Computed values

Compound  Symmetry  Method  Result
tetragonal Tb₂CoGa₈  P4/mmm, no. 123  r2SCAN  interband ε2 (3 eV) 19; interband ε2 (5 eV) 7.1
V6GaAl  Pm-3  r2SCAN  interband ε2 (3 eV) 19; interband ε2 (5 eV) 9.9
B2 YRh  Pm-3m  r2SCAN  interband ε2 (0.5 eV) 79; interband ε2 (0.75 eV) 42; interband ε2 (1 eV) 33; interband ε2 (1.25 eV) 19; interband ε2 (1.5 eV) 14; interband ε2 (2 eV) 8.3
Y4CON2  I4/mmm  r2SCAN  interband ε2 (3 eV) 5.5; interband ε2 (5 eV) 4.5
LaZrTaN3  P21/m  r2SCAN  interband ε2 (0.5 eV) 30; interband ε2 (0.75 eV) 21; interband ε2 (1 eV) 15; interband ε2 (1.25 eV) 14; interband ε2 (1.5 eV) 16; interband ε2 (2 eV) 8.9
Zr3Fe3CuGe2  P-62m  r2SCAN  interband ε2 (0.5 eV) 50; interband ε2 (0.75 eV) 45; interband ε2 (1 eV) 32; interband ε2 (1.25 eV) 28; interband ε2 (1.5 eV) 27; interband ε2 (2 eV) 20
monoclinic Sr₆IrPd  C2/m, no. 12  r2SCAN+rVV10  interband ε2 (3 eV) 5.0; interband ε2 (5 eV) 2.1
Ni5CuAl4  P4/mmm  r2SCAN  interband ε2 (0.5 eV) 43; interband ε2 (0.75 eV) 23; interband ε2 (1 eV) 22; interband ε2 (1.25 eV) 19; interband ε2 (1.5 eV) 16; interband ε2 (2 eV) 10
tetragonal Mg₂IrPt  P4/mmm, no. 123  r2SCAN  interband ε2 (3 eV) 8.0; interband ε2 (5 eV) 5.5
orthorhombic La₆Mg₅Sb  Cmmm, no. 65  r2SCAN  interband ε2 (3 eV) 10; interband ε2 (5 eV) 4.7
monoclinic Mg₈AuZn₂  C2/m, no. 12  r2SCAN  interband ε2 (0.5 eV) 97; interband ε2 (0.75 eV) 49; interband ε2 (1 eV) 40; interband ε2 (1.25 eV) 53; interband ε2 (1.5 eV) 50; interband ε2 (2 eV) 20
rhombohedral Ca₄RhAg₂  R3̄m, no. 166  r2SCAN  interband ε2 (3 eV) 3.0; interband ε2 (5 eV) 4.5